Calculated properties

Task: estimate the DFT (PBEsol) result for TaMoCN (space group P3m1, No. 156) (remark: doubtful).
Answer: orientationally averaged unscreened plasma frequency 3.506 eV and Drude plasma frequency for light polarized in the basal plane 3.587 eV

Q: What does DFT (r2SCAN) give for iron(II) metasilicate (space group Pnma, No. 62)?
A: The computed direct band gap is 1.08 eV.

Task: estimate the DFT (r2SCAN) result for LaB3O6 (space group C2).
Answer: D$_{calc}$ 4.35 g/cm³, decomposition energy (negative if stable) 57 meV/atom and cohesive energy of the solid 6.88 eV per atom
Measurements on LaB3O6 (monoclinic, C2/c) find a density of 4.18 g/cm³ (single crystal).

Q: What does DFT (PBEsol) give for WSi$_{2}$Ru (space group Fm$\bar{3}$m, No. 225)?
A: The formation energy is -0.23 eV per atom.

Task: estimate the DFT (PBEsol) result for OsIrAl$_{2}$ (space group Fm$\bar{3}$m, No. 225).
Answer: D$_{calc}$ 13.58 g/cm³ and DOS at the Fermi level 0.45 per eV per atom

Task: estimate the PBEsol+DMFT at 600 K with U = 7 eV and a fixed double counting result for Ni$_{3}$Pd$_{4}$H$_{2}$ (space group I$\bar{4}$m2, No. 119) (u: 7.0, double counting: fixed, kelvin: 600).
Answer: proportion of states on the magnetic ions at the poorer edge of the DMFT band gap, defined as 0 if the gap is absent or set by a broad band 0.0 %

Q: What does DFT (r2SCAN) give for Cu$_{2}$CdO$_{2}$ (space group C222, No. 21)?
A: The m*$_{DOS}$,e is 1.20 m_e, the m*$_{e}$ along the lightest axis is 0.448 m_e, the maximum directional electron effective mass is 2.471 m_e, the CB to CB+1 separation ΔE at the CBM k-point is 1.69 eV, the hole density-of-states effective mass is 0.90 m_e and the lowest hole effective mass in any crystal direction is 0.251 m_e.

Q: What does r2SCAN+rVV10 give for RbBiS$_{2}$ (space group R$\bar{3}$m, No. 166)?
A: The D$_{calc}$ is 5.25 g/cm³, the decomposition energy (negative if stable) is -54 meV/atom and the cohesive energy of the solid is 3.32 eV per atom.

Q: What does HSE (25% exact exchange in Si, 33% in Ge) defect energies in mass action give for Ge grown at 780 °C and doped with Ga to 10^20.15 cm⁻³ (remark: an upper limit)?
A: The log10 of the number of compensating elementary charges per cm³ is 12.

Q: What does HSE06@PBE give for an atomically thin sheet of Bi$_{3}$SbS$_{3}$Te$_{3}$?
A: The computed band gap is 1.29 eV.

Task: estimate the DFT (r2SCAN) result for NbO$_{2}$(ClO$_{2}$) (space group C2, No. 5).
Answer: high-frequency dielectric constant 4.56

Q: What does r2SCAN, of the electrons alone, at long wavelengths give for strontium diazide (space group R$\bar{3}$m, No. 166)?
A: The refraction index is 1.656 and the refractive index anisotropy (Δn) is 0.526.